{"formula": "zirconium(IV) selenide", "sg": "Fd-3m", "xc": "r2SCAN+rVV10, without spin-orbit coupling, averaged at 300 K, over all directions", "mean hole effective mass m_h* [m₀]": 0.52}
{"formula": "HgCdAsBr", "sg": "P2/m", "xc": "r2SCAN+rVV10, averaged at 300 K", "mean hole effective mass m_h* [m₀]": 0.45}